DFT results

crystal  space group  case  functional  result
ordered MgSe0.75S0.25  #221  -  r2SCAN meta-GGA  electron Frohlich coupling 1.39; electron polaron binding 54 meV; electron polaron mass 0.41 m_e; hole Frohlich coupling 2.53; hole polaron binding 100 meV; hole polaron mass 1.7 m_e
In2TiO3(100)  #62  terminated by O over O and In, from the bulk band edges  r2SCAN+U  surface electron affinity 3.62 eV